Simulation summary

chromium(III) vanadate-III by a learned potential, quasi-harmonic to first order, on a structure that the potential relaxed and DFT didn't -> thermal expansion coefficient along the c axis at 300 K from a machine-learned potential 5.8 10⁻⁶/K
HfTa2B4 in Immm by a learned potential, quasi-harmonic to first order, on a structure that the potential relaxed and DFT didn't -> thermal expansion coefficient along the c axis at 300 K from a machine-learned potential 4.7 10⁻⁶/K
HfZr4C5 in I4/m by a learned potential, quasi-harmonic to first order, on a structure that the potential relaxed and DFT didn't -> thermal expansion coefficient along the c axis at 300 K from a machine-learned potential 5.3 10⁻⁶/K